Simulation summary

## CoRhBi (Cmcm)
r2SCAN+rVV10 results
cell volume V (Z = 4): 209.8 Å³
volume per atom: 17.48 Å³

## thallium indium sulfide-II (R-3m)
DFT (PBEsol) results
cell volume V (hexagonal axes): 281.2 Å³
number of formula units Z: 3
volume per atom: 23.43 Å³

## MoMnB4 (Pmmm)
PET-OMat-S (machine-learned potential) results
cell volume V: 49.62 Å³
number of formula units Z: 1
volume per atom: 8.270 Å³

## W2IrCo (Pmmm)
r2SCAN+rVV10 results
cell volume V (Z = 1): 55.44 Å³

## PbCd4SeTe4 (Fmmm)
PET-MAD-S 1.6 (machine-learned potential) results
cell volume V (40 atoms): 1138 Å³

## AlB2-type zirconium boride (P6/mmm)
TM results
cell volume V: 30.39 Å³
number of atoms in the cell: 3

## LiIn3P2Se2 (P-4m2)
DFT (r2SCAN) results
cell volume V (Z = 1): 207.8 Å³
volume per atom: 25.98 Å³

## Mg4SnGe (P4/mmm)
revPBE results
cell volume V: 149.3 Å³
number of formula units Z: 1
volume per atom: 24.88 Å³

## CdCl2-type nickel dichloride
vdW-DF-C09 results
cell volume V (hexagonal axes, 9 atoms): 168.5 Å³
volume per atom: 18.72 Å³

## K3BAsP (Cc)
vdW-DF results
cell volume V: 753.5 Å³
number of atoms in the cell: 24
volume per atom: 31.39 Å³

## cubic strontium tin oxide (Pm-3m)
DFT (PBE) results
cell volume V (Z = 1): 69.02 Å³

## Al2BP3 (I-4m2)
hybrid DFT (HSE06) results
cell volume V: 207.3 Å³
number of atoms in the cell: 12

## Na2Pd3PtSe6 (P-3m1)
r2SCAN+rVV10 results
cell volume V (12 atoms): 265.2 Å³

## Cd6SSe4Te (C2)
Stillinger-Weber (force field) results
cell volume V: 675.9 Å³
number of atoms in the cell: 24

## LaPdSb (F-43m)
DFT (r2SCAN) results
cell volume V (Z = 4): 318.4 Å³

## hafnium trisulphide (P21/m)
r2SCAN+rVV10 results
cell volume V: 163.5 Å³
number of atoms in the cell: 8
volume per atom: 20.44 Å³

## GeAs2S5 (P2/c)
r2SCAN+rVV10 results
cell volume V (16 atoms): 383.8 Å³

## Sn2STe (P4/mmm)
SevenNet-l3i5 (machine-learned potential) results
cell volume V (4 atoms): 115.3 Å³

## rhodium triarsenide (Im-3)
DFT (LDA) results
cell volume V: 592.6 Å³
number of formula units Z: 8
volume per atom: 18.52 Å³

## tetrachloromethane (Cmc21)
rev-vdW-DF2 results
cell volume V (20 atoms): 511.6 Å³
volume per atom: 25.58 Å³

## ZnSiAsP (I212121)
DFT (r2SCAN) results
cell volume V: 321.9 Å³
number of atoms in the cell: 16
volume per atom: 20.12 Å³

## TeGeO4 (Cmmm)
DFT (PBEsol) results
cell volume V (12 atoms): 143.0 Å³
volume per atom: 11.92 Å³

## LaTa2Ru3 (P4/mmm)
PET-OMat-S (machine-learned potential) results
cell volume V (Z = 1): 109.2 Å³
volume per atom: 18.21 Å³

## Zr4AlGe (P-6m2)
PET-OMAD-S (machine-learned potential) results
cell volume V: 116.3 Å³
number of atoms in the cell: 6